According to MACE-MPA-0 (machine-learned potential), MgCd2Zn3Te6 (P3m1) has a conventional cell volume of 394.7 Å³ and a number of atoms in the cell of 12.

According to DFT-PBE, Pd₃O₄ (Pm3̄n, cubic) has a volume of the unit cell (Z = 2) of 177.5 Å³.

According to DFT-r2SCAN, Sc₂S₃ (scandium(III) sulfide) (R3̄, rhombohedral) has a unit cell volume (hexagonal axes) of 652.5 Å³ and a number of formula units Z of 6.

According to DFT-r2SCAN, NiZrS2 (P3m1) has a unit cell volume (Z = 1) of 67.96 Å³.

At the DFT (LDA) level, In2CaF4 (I4/mmm) shows a unit cell volume of 218.2 Å³ and a number of formula units Z of 2.

According to DFT-r2SCAN, TiAuAl (F4̄3m, cubic) has a unit cell volume of 223.4 Å³ and a number of atoms in the cell of 12.

At the DFT-PBEsol level, Lu₃ScH₄O₄Se₄ (Cm, monoclinic) shows a unit-cell volume (32 atoms) of 483.2 Å³ and a volume per atom of 15.10 Å³.

At the DFT-r2SCAN level, anhydrite (calcium sulfate) shows a unit-cell volume of 304.6 Å³ and a number of formula units Z of 4.

At the SCAN+rVV10 level, MgTl₂SiTe₄ (I4̄2m, tetragonal) shows a cell volume V of 502.2 Å³ and a number of formula units Z of 2.

According to r2SCAN+rVV10, PtSb7Te16F48 (P1) has a cell volume V (72 atoms) of 1287 Å³.

At the DFT-r2SCAN level, YAu₄Cu₂ (I4/mmm, tetragonal) shows a unit cell volume (Z = 2) of 246.3 Å³.

According to rVV10, MgSn3O4 (C2/m) has a unit cell volume (Z = 4) of 592.0 Å³.

At the PET-OMat-S (machine-learned potential) level, HgZn₂SSe₂ (Imm2, orthorhombic) shows a unit cell volume (12 atoms) of 295.6 Å³.

According to DFT-r2SCAN, Ba₃Bi₂O₈ (R3̄m, rhombohedral) has a unit-cell volume (hexagonal axes) of 724.5 Å³ and a number of formula units Z of 3.

At the rVV10 level, Ti₂SSeTe₂ (P3m1, trigonal) shows a cell volume V of 149.4 Å³ and a number of formula units Z of 1.

At the DFT-PBEsol level, In₂Ga₂P₃Sb (Cm, monoclinic) shows a unit-cell volume of 396.3 Å³, a number of formula units Z of 2 and a volume per atom of 24.77 Å³.

According to DFT (LDA), Ba₃Y (Pmm2, orthorhombic) has a unit-cell volume of 176.4 Å³ and a number of formula units Z of 1.

At the DFT-r2SCAN level, Cu₄AgGa (Cmmm, orthorhombic) shows a unit-cell volume (Z = 2) of 155.8 Å³ and a volume per atom of 12.98 Å³.

At the SevenNet-0 (machine-learned potential) level, Na₂TaNbO₆ (R3̄, rhombohedral) shows a unit cell volume (hexagonal axes) of 369.4 Å³ and a number of formula units Z of 3.

According to CAM-B3LYP, CsAuF₆ (cesium hexafluoroaurate) (R3̄m, rhombohedral) has a volume of the conventional unit cell (hexagonal axes) of 458.9 Å³ and a number of atoms in the cell of 24.

According to DFT-PBEsol, Ni₆TiSi₂Ge₂ (Amm2, orthorhombic) has a unit cell volume (Z = 2) of 266.7 Å³.

At the SevenNet-l3i5 (machine-learned potential) level, Fe₂Pt₈Co₅Ni (I4̄2m, tetragonal) shows a unit cell volume (Z = 2) of 424.0 Å³.

At the MACE-MPA-0 (machine-learned potential) level, EuSiSb2 (P3m1) shows a unit cell volume (4 atoms) of 134.5 Å³.

At the DFT-r2SCAN level, BiHg₂Cl₅ (Pmc2₁, orthorhombic) shows a unit-cell volume (Z = 2) of 516.8 Å³.